With r²SCAN, we obtain for the Mössbauer signal from 99Ru nuclei in tetragonal RuMoVTa (P4mm) an isomer shift against Ru metal (Ru) of -0.01 mm/s, a quadrupole coupling (Ru) of -0.39 mm/s, a field gradient Vzz (Ru) of -5.00 ×10²¹ V/m² and a field gradient's asymmetry (Ru) of 0.00.